Calculated properties

1. tetragonal Ti10VSb5 [I422]: DFT (r2SCAN) calculated energy gap 0.00 eV
2. rhombohedral RhHf3S6 [R-3]: hybrid DFT (HSE06) calculated energy gap 0.00 eV
3. orthorhombic Mn2OsSi [Pmmm], +2.4% (100) biaxial strain, out-of-plane dimension fixed: PBEsol+DMFT calculated energy gap 0.00 eV
4. monoclinic CsCuTiSe3 [P21/m]: hybrid DFT (HSE06) calculated energy gap 0.72 eV
5. tetragonal Cs4SnPb3Br12 [I4/m]: DFT-PBEsol calculated energy gap 1.27 eV
6. tetragonal Cu2ZnSiTe4 [I-4]: hybrid DFT (HSE06) calculated energy gap 1.27 eV [experiment: Cu2ZnSiTe4 (tetragonal, I-42m): band gap 1.47 eV]
7. BaPtInSn2 [Imm2], +1.6% biaxial strain in the (001) plane: SG4 calculated energy gap 0.00 eV
8. trigonal K2AgIrCl6 [P-3m1], uniaxial [1-100] strain of -0.5%: Hartree-Fock calculated energy gap 11.56 eV
9. Ba6SnO8 [Fm-3m], -1.5% biaxial strain in the (001) plane: SCAN0 calculated energy gap 3.64 eV
10. tetragonal Ta5Mo4Pd [P4/mmm]: DFT (r2SCAN) calculated energy gap 0.00 eV
11. Cs2TcBrCl5 [I4mm]: hybrid DFT (HSE06) calculated energy gap 3.22 eV
12. KSc(SO4)2 [C2/m]: hybrid DFT (HSE06) calculated energy gap 6.50 eV
13. trigonal CaSn(OH)2Br2 [P3m1]: hybrid DFT (HSE06) calculated energy gap 3.22 eV
14. monoclinic TaNbV3 [Cm], at 9 gigapascals: optB86b-vdW calculated energy gap 0.00 eV
15. Ca0.35Ba0.65WO4 [C2/c], random alloy: hybrid DFT (HSE06) calculated energy gap 6.08 eV
16. cubic NbRhGe [F-43m]: hybrid DFT (HSE06) calculated energy gap 1.34 eV